## (GdₓLa₁₋ₓ)₂CuO₄ (x = 0.625) [I4/mmm], chemically disordered alloy
r2SCAN meta-GGA results
mixing energy: 6.9 meV/atom
interaction parameter: 0.104 eV per shared site
density: 7.58 g/cm³
volume above Vegard's law: 0.4 %

## amorphous ZrO₂-BaO (molar ratio 60:40)
r2SCAN+rVV10 results
remark: a learned potential made the glass; this method failed its lab check; its conductivities tend to be low
Allen-Feldman thermal conductivity (600 K): 0.731 W/(m K)

## CaLaIrGa [Amm2]
r2SCAN meta-GGA results
field gradient Vzz (Ca): 1.44 ×10²¹ V/m²
field gradient's asymmetry (Ca): 0.98
quadrupole coupling size (Ca): 1.42 MHz
highest NQR line (Ca): 0.274 MHz
field gradient Vzz (La): -4.94 ×10²¹ V/m²

## Sr₄Al₃Sn [Pmm2]
r2SCAN meta-GGA results
field gradient Vzz (Sn): -4.90 ×10²¹ V/m²
field gradient's asymmetry (Sn): 0.82